DFT results

At the r²SCAN level, CaMg2F6 (P42/mnm) shows a total magnetic moment of 0.00 μB/formula unit.

According to PBEsol+SOC, ZrCo5 (F-43m, cubic) has a total magnetic moment of 6.45 μB/formula unit.

According to r2SCAN+rVV10, Cs2Ni3S4 (P63/mmc) has a total magnetic moment of 0.00 μB/formula unit.

At the r²SCAN level, LaRh2Si (Cmcm, orthorhombic) shows a total magnetic moment of 0.00 μB/formula unit.

At the r²SCAN level, cubic perovskite barium zirconate shows a total magnetic moment of 0.00 μB/formula unit.

According to r²SCAN, Sr6Ge5N2 (Pmmn, orthorhombic) has a total magnetic moment of 0.00 μB/formula unit.

At the LDA level, ScVS2Se2 (P3m1, trigonal) (remark: another spin order may be lower) shows a total magnetic moment of 0.78 μB/formula unit.

At the r²SCAN level, SrTc2F11 (I4/mcm) shows a total magnetic moment of 0.00 μB/formula unit.

At the r2SCAN+rVV10 level, Rb3Ag3Bi2 (R-3m) shows a total magnetic moment of 0.00 μB/formula unit.

According to GGA-PBE, Hf3Cr3B (Fd-3m) (remark: another spin order may be lower) has a total magnetic moment of 0.76 μB/formula unit.

According to HSE, CuAlSi2As4 (Pc) has a total magnetic moment of 0.00 μB/formula unit.

According to r²SCAN, Pb2CuNbO5 (Cmm2, orthorhombic) has a total magnetic moment of 0.00 μB/formula unit.

At the r2SCAN+U level, Cu23PdO24 (P-1, triclinic) shows a total magnetic moment of 3.00 μB/formula unit.

According to r2SCAN+rVV10, La2GaGe2 (C2/m) has a total magnetic moment of 0.00 μB/formula unit.

According to r²SCAN, Li4Mn4NiAs4 (Cm) has a total magnetic moment of 0.00 μB/formula unit.

At the LDA level, Fe2CoB2 (P4/mbm, tetragonal) (remark: doubtful: it relaxed to a cell whose proportions differ from the given one's by over 8%) shows a total magnetic moment of 0.17 μB/formula unit.